{"compound": "PtSSe", "space_group": "C2/m", "system": "ε_biax = -1.2% in the (100) plane", "method": "r2SCAN+D3(BJ)", "softest optical mode frequency at q = 0 (negative if unstable) [cm-1]": 101.5}
{"compound": "Tl2BaTe2", "space_group": "R-3m", "method": "r2SCAN+rVV10", "electron effective mass [m_e]": 0.41}
{"compound": "Ni3Rh", "space_group": "C2/m", "method": "DFT-r2SCAN", "mean Ni Bader volume [Å^3]": 10.7, "mean Rh Bader volume [Å^3]": 14.2}
{"compound": "La3YMg", "space_group": "C2/m", "method": "DFT-r2SCAN", "saturation magnetisation μ_0M_s [T]": 0.024, "degree of spin polarisation at the Fermi energy [%]": -1}
{"compound": "AgNi2F6", "space_group": "P42/mnm", "method": "r2SCAN+U", "electric field gradient Vzz at Ag [×10²¹ V/m²]": 25.8, "(Vxx − Vyy)/Vzz at the Ag site": 0.23, "electric field gradient Vzz at Ni [×10²¹ V/m²]": -3.45, "(Vxx − Vyy)/Vzz at the Ni site": 0.18, "magnitude of CQ(Ni) [MHz]": 13.5, "highest-frequency Ni NQR line [MHz]": 6.80}
{"compound": "CaSc2Se4", "space_group": "P2/m", "method": "r2SCAN+rVV10", "energy above the convex hull [meV per atom]": 13, "crystal binding energy relative to isolated atoms [eV atom⁻¹]": 5.13, "theoretical density [g/cc]": 4.22}
{"compound": "Ge2Sn2SSe3", "space_group": "Pmm2", "method": "MACE-MPA-0 (machine-learned potential)", "remark": "without LO-TO splitting", "highest Γ-point phonon frequency [cm-1]": 202}
{"compound": "Lu3TaV7SiO24", "space_group": "P1", "method": "DFT-HSE06", "calculated direct gap Eg^dir [eV]": 2.60, "theoretical density [g/cc]": 5.89}
{"compound": "Zr3PtP", "space_group": "Cmcm", "method": "DFT-r2SCAN", "σ_abs/V for a small spherical nanoparticle in water at λ = 400–700 nm [μm²/μm³]": 19, "σ_abs/V for a small spherical nanoparticle in water at λ = 700–1350 nm [μm²/μm³]": 4.3}
{"compound": "NaBiSe2", "space_group": "P41212", "system": "(201) surface", "method": "DFT-r2SCAN", "surface energy σ [J/m2]": 0.3}
{"compound": "a-SiO2–P2O5 (93.6 mol% SiO2, 6.4 mol% P2O5)", "method": "r2SCAN+rVV10", "remark": "a learned potential made the glass", "density (d) [g/cc]": 2.321, "elastic modulus (E) [GPa]": 68.845, "average number of nearest neighbors per cation": 4.010, "average nearest-neighbor bond length [Å]": 1.611, "E_form [eV atom⁻¹]": -2.878}
{"compound": "cubic Al(110)/cubic SiGe(110)", "method": "r2SCAN+rVV10", "shortest film–substrate distance [Å]": 2.50, "interface dipole potential step ΔV [eV]": -0.957}
{"compound": "Sr3Pd3Zn8", "space_group": "Immm", "method": "DFT-r2SCAN", "shear modulus [GPa]": 25.1, "elastic modulus (E) [GPa]": 64.1, "negative ratio of transverse to axial strain": 0.27, "theoretical density [g/cc]": 6.60, "inverse volume compressibility [GPa]": 39.5}
{"compound": "SrBi6O4(PO4)4", "space_group": "P-1", "system": "V_{Sr}, at the chemical potential limit most favorable to the defect", "method": "r2SCAN with HSE06 band edges", "formation energy ΔEf with the Fermi level at the center of the bandgap [eV]": 0.26}
{"compound": "Ca2MnRhO6", "space_group": "P21/m", "method": "r2SCAN+U", "Ca 3d partial density of states at the Fermi level per eV per Ca atom": 0.026, "Mn 3d partial density of states at the Fermi level per eV per Mn atom": 0.092, "Rh 4d partial density of states at the Fermi level per eV per Rh atom": 1.68, "O 2p partial density of states at the Fermi level per eV per O atom": 0.26}
{"compound": "pyrite-type RuS2", "system": "(100) surface, outermost layer S, subsurface Ru, from the bulk band edges", "method": "DFT-r2SCAN", "surface ionisation energy [eV]": 5.4}
{"compound": "C10H4N2S2", "space_group": "P-1", "method": "DFT (LDA)", "electron effective mass [m_e]": 2.02}
{"compound": "CaYRh4Sn2", "space_group": "P-6m2", "method": "DFT-r2SCAN", "bulk modulus B0 [GPa]": 87}
{"compound": "Zn3Ga4Al", "space_group": "R-3m", "method": "DFT-r2SCAN", "reflectance at 450 nm [%]": 89, "reflectance at 550 nm [%]": 87, "reflectance at 633 nm [%]": 86, "reflectance at 650 nm [%]": 86}
{"compound": "Cu3Si", "space_group": "Pmmn", "method": "DFT-PBEsol", "volume [Å3/atom]": 12}
{"compound": "Ca2La3Pt2", "space_group": "C2/m", "method": "DFT-r2SCAN", "NN La–Pt separation [Å]": 2.95, "NN Ca–Pt separation [Å]": 3.08}
{"compound": "Mg2CuAlSe4", "space_group": "I-42m", "system": "ε_biax = -1.5% in the (100) plane", "method": "DFT-PBEsol", "volume [Å3/atom]": 23}
{"compound": "LiTi2N3", "space_group": "Immm", "method": "DFT-r2SCAN", "density-of-states mass of conduction electrons [m_e]": 0.56, "effective conduction band density of states (300 K) [cm⁻³]": 1.1e+19, "energy difference between the first and second conduction bands [eV]": 0.87, "effective hole mass [m_e]": 0.31, "hole DOS effective mass [m_e]": 0.40, "effective density of states at the valence band edge at 300 K [cm⁻³]": 6.4e+18}
{"compound": "AgSbTeO6", "space_group": "P-31c", "system": "at 300 K", "method": "DFT-r2SCAN", "phonon frequency at 50% of cumulative κ_lat (grain size 100 nm) [cm-1]": 118, "phonon frequency at 90% of cumulative κ_lat (grain size 100 nm) [cm-1]": 303}
{"compound": "YAlCO", "space_group": "P63mc", "system": "neutral C vacancy, 32-atom cell, from the pure elements", "method": "DFT (LDA)", "remark": "doubtful: it includes the strain energy of another functional's geometry", "defect formation energy [eV]": 2.1}
{"compound": "LiNbO3-type ZnTiO3", "space_group": "R3c", "system": "+2.25% shear strain between [0001] and [1-100]", "method": "HSE06+BSE", "binding energy of the first direct exciton [eV]": 0.433, "index of refraction at 589 nm (excitons included)": 2.436}
{"compound": "Mg27PoSe26", "space_group": "Fm-3m", "system": "(100) surface", "method": "DFT-r2SCAN", "surface energy σ [J/m2]": 0.4}
{"compound": "Cs2AcBiS4", "space_group": "P2/m", "method": "r2SCAN+rVV10", "E_form [eV atom⁻¹]": -1.6}
{"compound": "K3YbAt6", "space_group": "C2", "method": "r2SCAN+rVV10", "remark": "One compound that might be among its lowest competing phases, Yb6At13 (structure by analogy, space group P-1, with 38 atoms in its primitive cell), went uncalculated, so the energy above the hull may be too low", "energy above the convex hull [meV per atom]": 51}
{"compound": "Ra2ZnTeO6", "space_group": "Fm-3m", "method": "DFT-r2SCAN", "density-of-states mass of conduction electrons [m_e]": 0.21, "effective conduction band density of states (300 K) [cm⁻³]": 2.4e+18, "effective hole mass [m_e]": 2.6, "hole DOS effective mass [m_e]": 11, "effective density of states at the valence band edge at 300 K [cm⁻³]": 9.1e+20, "energy offset between the first and second valence bands [eV]": 0.00}
{"compound": "TbGa", "space_group": "Cmcm", "system": "(110) surface, outermost layer Tb, subsurface Ga", "method": "DFT-r2SCAN", "change in distance of the outermost Tb atoms from the slab midplane on relaxation [Å]": -0.33}
{"compound": "PtTe2I", "space_group": "C2/m", "method": "r2SCAN+rVV10", "ħω_p (intraband, unscreened) [eV]": 4.41, "smallest principal value of unscreened ħω_p [eV]": 4.05, "energy of the lowest plasmon mode [eV]": 4.11, "width of the transparency window above the plasmon [eV]": 0.00, "solar absorptivity of the opaque material [%]": 44, "fraction of daylight transmitted by a 10-nm-thick film [%]": 17}